Simulation summary

When orthorhombic Tl2Ba2O5 (space group Ima2) is calculated with r2SCAN+SOC, the unit cell volume (Z = 4) is 654.7 Å³.
We ran GGA-PBEsol on trigonal RhLiRb2Br6 (space group P-3m1) and found that its unit cell volume (Z = 1) is 292.9 Å³.
We ran GGA-PBEsol on tetragonal Al4Rh3Ru (space group P4/mmm) and found that its unit cell volume is 105.0 Å³, its number of atoms in the cell is 8 and its volume per atom is 13.12 Å³.
We ran MACE-MPA-0 (machine-learned potential) on tetragonal VBa2O4 (space group I4/mmm) and found that its unit cell volume (Z = 2) is 221.4 Å³.
We ran r²SCAN on hexagonal Al5Cr (space group P6322) and found that its unit cell volume (12 atoms) is 171.7 Å³.
We ran r²SCAN on Ca3ZnGe3 (space group Imm2) and found that its unit cell volume is 332.2 Å³ and its number of atoms in the cell is 14.
We ran r2SCAN+D3(BJ)-ATM on rhombohedral Cu3Mg2As (space group R-3m) and found that its unit cell volume (hexagonal axes, 18 atoms) is 262.2 Å³.
We ran PET-OMAD-S (machine-learned potential) on monoclinic Pb6S3SeTe2 (space group C2/m) and found that its unit cell volume (24 atoms) is 687.3 Å³.
We ran r2SCAN+U on orthorhombic CrLi2O3 (space group Fddd) and found that its unit cell volume is 800.6 Å³ and its number of atoms in the cell is 96.
We ran PET-MAD-S 1.6 (machine-learned potential) on TiMoC (space group I-4m2) and found that its unit cell volume is 154.4 Å³ and its number of atoms in the cell is 12.
When monoclinic NiTa5 (space group C2/m) is calculated with r²SCAN, the unit cell volume is 202.9 Å³ and the number of formula units Z is 2.
When InAlN2 (space group Pmm2) is calculated with GGA-PBEsol, the unit cell volume is 153.4 Å³, the number of formula units Z is 3 and the volume per atom is 12.78 Å³.
When tetragonal CuIr2P2Br (space group I4/mmm) is calculated with r²SCAN, the unit cell volume is 218.8 Å³, the number of formula units Z is 2 and the volume per atom is 18.23 Å³.
When triclinic MnAu3Br6O18 (space group P-1) is calculated with r²SCAN, the unit cell volume (28 atoms) is 447.2 Å³.
We ran r²SCAN on triclinic WYLuO6 (space group P-1) and found that its unit cell volume (18 atoms) is 217.8 Å³ and its volume per atom is 12.10 Å³.
When trigonal Mg2HgS3 (space group P3m1) is calculated with PET-OMat-S (machine-learned potential), the unit cell volume is 146.1 Å³ and the number of atoms in the cell is 6.